First-principles data

Within r2SCAN, MoAl5 in R-3c, rhombohedral is found to have a density of 4.22 g/cm³, an energy above competing phases of 8 meV/atom, a cohesive energy of 4.19 eV/atom and a states at Fermi level of 0.23 per eV per atom. Measurements on MoAl5 (phase not stated) find a density of 3.981 g/cm³ (X-ray).
Within r2SCAN, SrScAl4 in F-43m, cubic is found to have a theoretical band gap of 0.0 eV.
Within PBEsol, Ca6PdSb2Au3 in Immm, orthorhombic is found to have a formation energy of -0.8 eV per atom.
Ba4Ga3Si in Pmm2 was studied in MACE-MPA-0 (machine-learned potential), where its volume equals 35 Å³ per atom.
NbV2Fe3Ir3Ni3 in P-1, triclinic was studied in PBEsol (remark: doubtful), where its volume equals 12 Å³ per atom.
Mg3Nb2O8 in C2/m, monoclinic was studied in HSE06, where its theoretical least direct gap equals 4.32 eV.
Within r2SCAN+rVV10, K2LiBaBr5 in Cmc2_1, orthorhombic is found to have a nearest neighbours (Li–Br) of 2.48 Å, a nearest neighbours (K–Br) of 3.20 Å and a nearest neighbours (Ba–Br) of 3.26 Å.
Sr3Ca5Te8 in R-3m was studied in r2SCAN+SOC, where its valence split off energy equals 0.87 eV, its valence spin splitting equals 0.00 meV, its valence spin splitting coefficient α equals 0.00 eV Å, its conduction spin splitting equals 0.00 meV and its conduction spin splitting coefficient α equals 0.00 eV Å.